hexagonal Sr5Ga5Si (space group No. 187) | r2SCAN | ε″ (interband, 3 eV): 11 | ε″ (interband, 5 eV): 5.4
monoclinic Pd4Zn5Al (space group No. 12) | r2SCAN | ε″ (interband, 3 eV): 6.6 | ε″ (interband, 5 eV): 6.5
monoclinic Sr3Ga4Sn2 (space group No. 12) | r2SCAN | ε″ (interband, 0.5 eV): 12 | ε″ (interband, 0.75 eV): 10 | ε″ (interband, 1 eV): 14 | ε″ (interband, 1.25 eV): 13 | ε″ (interband, 1.5 eV): 12 | ε″ (interband, 2 eV): 24
monoclinic La6SiAs2Se3 (space group No. 12) | r²SCAN+rVV10 | ε″ (interband, 3 eV): 7.3 | ε″ (interband, 5 eV): 7.8
orthorhombic Mg5NbRh6 (space group No. 65) | r2SCAN | ε″ (interband, 3 eV): 15 | ε″ (interband, 5 eV): 7.5
cubic ScNiRhIn (space group No. 216) | r2SCAN | ε″ (interband, 0.5 eV): 29 | ε″ (interband, 0.75 eV): 23 | ε″ (interband, 1 eV): 20 | ε″ (interband, 1.25 eV): 19 | ε″ (interband, 1.5 eV): 21 | ε″ (interband, 2 eV): 14
orthorhombic NbWB2 (space group No. 26) | r2SCAN | ε″ (interband, 3 eV): 15 | ε″ (interband, 5 eV): 13
Zr2TaCu6 (space group P6/mmm) | r2SCAN | ε″ (interband, 0.5 eV): 41 | ε″ (interband, 0.75 eV): 31 | ε″ (interband, 1 eV): 26 | ε″ (interband, 1.25 eV): 26 | ε″ (interband, 1.5 eV): 40 | ε″ (interband, 2 eV): 40
orthorhombic MgZr2Ir2 (space group No. 71) | r2SCAN | ε″ (interband, 0.5 eV): 46 | ε″ (interband, 0.75 eV): 29 | ε″ (interband, 1 eV): 24 | ε″ (interband, 1.25 eV): 29 | ε″ (interband, 1.5 eV): 24 | ε″ (interband, 2 eV): 14
Ta5Nb2W (space group Pbam) | r2SCAN | ε″ (interband, 0.5 eV): 124 | ε″ (interband, 0.75 eV): 73 | ε″ (interband, 1 eV): 55 | ε″ (interband, 1.25 eV): 42 | ε″ (interband, 1.5 eV): 34 | ε″ (interband, 2 eV): 23
tetragonal Sr2AgZn3Ge4 (space group No. 115) | r2SCAN | ε″ (interband, 3 eV): 17 | ε″ (interband, 5 eV): 6.5
rhombohedral Pd2Bi3 (space group No. 167) | r²SCAN+rVV10 | ε″ (interband, 3 eV): 11 | ε″ (interband, 5 eV): 4.0
tetragonal Ca2RhAg (space group No. 123) | r2SCAN | ε″ (interband, 3 eV): 5.2 | ε″ (interband, 5 eV): 4.6
trigonal La9Al3O2 (space group No. 164) | r2SCAN | ε″ (interband, 0.5 eV): 45 | ε″ (interband, 0.75 eV): 36 | ε″ (interband, 1 eV): 26 | ε″ (interband, 1.25 eV): 24 | ε″ (interband, 1.5 eV): 29 | ε″ (interband, 2 eV): 19
orthorhombic Sr6Ag5Zn (space group No. 65) | r2SCAN | ε″ (interband, 3 eV): 6.3 | ε″ (interband, 5 eV): 3.7
Pd2As (space group P-62m) | r2SCAN | ε″ (interband, 0.5 eV): 83 | ε″ (interband, 0.75 eV): 36 | ε″ (interband, 1 eV): 22 | ε″ (interband, 1.25 eV): 19 | ε″ (interband, 1.5 eV): 26 | ε″ (interband, 2 eV): 20